We ran r2SCAN+rVV10 on amorphous As29In17Se54 (remark: a learned potential made the glass) and found that its electronic dielectric constant is 8.93 and its static dielectric constant is 16.1.